formula & space group & case & method & remark & result \\
\hline
Cs3Rb3CdBr8 & R-3m, No. 166 & - & r2SCAN+rVV10 & - & calculated electronic band gap 3.9 eV \\
NaAcSeTe & R3m, No. 160 & - & r2SCAN meta-GGA & - & lowest optical phonon frequency at Γ (imaginary shown as negative) 82.41 cm-1; average ε∞ 5.448; n∞ (orientational average) 2.334; birefringence (ne − no) -0.215 \\
NbTeI3 & P2/c & - & r2SCAN+D3(BJ) & doubtful & electron band mass 1.02 m0 \\
B2 TiOs & - & - & r2SCAN+rVV10 & - & formation energy from the elements -0.8 eV atom⁻¹ \\
SrMgSF2 & P4mm, No. 99 & - & PET-MAD-S 1.6 (machine-learned potential) & - & lowest optical phonon frequency at Γ (imaginary shown as negative) 137.4 cm-1 \\
La2Ta3O8S2 & Pnnm, No. 58 & - & r2SCAN meta-GGA & - & La RMS displacement per axis at 298 K 0.072 Å; Ta RMS displacement per axis at 298 K 0.060 Å; O RMS displacement per axis at 298 K 0.081 Å; S RMS displacement per axis at 298 K 0.080 Å \\
V4Cr5 & I4/mmm, No. 139 & (110)-oriented surface, thickness t = 12.2 Å & DFT-LDA & doubtful: it includes the strain energy of another functional's geometry & surface energy σ 3.3 J/m^2 \\
FeNi2Zn & Pmmm & - & r2SCAN meta-GGA & - & closest Fe–Ni contact distance 2.48 Å; closest Ni–Zn contact distance 2.51 Å \\
Ti3TaGa2N2 & P3m1, No. 156 & - & r2SCAN meta-GGA & - & worst-axis ρ0λ 30.2 ×10⁻¹⁶ Ω m² \\
MgIrF6 & R-3, No. 148 & - & r2SCAN meta-GGA & - & energy above the hull (EAH) 0.0 meV per atom; atomization energy per atom 4.25 eV atom⁻¹; D_calc 5.51 g/cm3; formation enthalpy with spin-orbit coupling -2.515 eV atom⁻¹; E_coh with spin-orbit coupling 4.19 eV atom⁻¹ \\
Y5Ge3O & P6_3/mcm, No. 193 & - & r2SCAN meta-GGA & - & incompressibility 90 GPa \\
Ru4AuAl5 & P4/mmm & - & r2SCAN meta-GGA & - & worst-axis ρ0λ 21.0 ×10⁻¹⁶ Ω m² \\